First-principles data

O3-NaTiS$_2$ [R-3m, no. 166]; r2SCAN; average Bader volume of Na 8.7 Å³; average Bader volume of Ti 9.7 Å³; average Bader volume of S 27.5 Å³
BaAg8Al4 [I4/mmm]; r2SCAN; average Bader volume of Ba 23.9 Å³; average Bader volume of Ag 20.8 Å³; average Bader volume of Al 13.4 Å³
C$_{10}$H$_8$Br$_4$N$_2$Pt [Pc, no. 7]; r2SCAN+rVV10; average Bader volume of N 11.5 Å³; average Bader volume of H 5.7 Å³; average Bader volume of Pt 15.1 Å³; average Bader volume of C 10.7 Å³; average Bader volume of Br 36.4 Å³
Zr$_3$Fe$_8$Al [R3m, no. 160]; r2SCAN; average Bader volume of Zr 14.2 Å³; average Bader volume of Fe 14.5 Å³; average Bader volume of Al 13.0 Å³
Ag3Au [Pmmn]; r2SCAN; average Bader volume of Ag 16.5 Å³; average Bader volume of Au 20.0 Å³
Mn4AuSiC2 [P-6m2]; r2SCAN; average Bader volume of Mn 9.3 Å³; average Bader volume of Au 19.3 Å³; average Bader volume of Si 15.5 Å³; average Bader volume of C 9.4 Å³
SrInAlGe$_2$ [P3m1, no. 156]; r2SCAN; average Bader volume of Sr 20.0 Å³; average Bader volume of In 23.6 Å³; average Bader volume of Al 12.5 Å³; average Bader volume of Ge 34.5 Å³
La$_4$YCu$_5$ [P4/mmm, no. 123]; r2SCAN; average Bader volume of La 24.1 Å³; average Bader volume of Y 16.8 Å³; average Bader volume of Cu 24.4 Å³
KPuSn$_2$F$_8$ [P-1, no. 2]; r2SCAN+U; average Bader volume of K 19.8 Å³; average Bader volume of Pu 18.2 Å³; average Bader volume of Sn 23.1 Å³; average Bader volume of F 16.0 Å³
SmAuPb [P63/mmc]; r2SCAN; average Bader volume of Sm 20.5 Å³; average Bader volume of Au 27.5 Å³; average Bader volume of Pb 28.7 Å³
AgInBi [Immm, no. 71]; r2SCAN+rVV10; average Bader volume of Ag 20.5 Å³; average Bader volume of In 22.8 Å³; average Bader volume of Bi 29.9 Å³
CaPbSn$_2$Cl$_8$ [P-1, no. 2]; r2SCAN+rVV10; average Bader volume of Ca 13.6 Å³; average Bader volume of Pb 25.0 Å³; average Bader volume of Sn 24.1 Å³; average Bader volume of Cl 32.8 Å³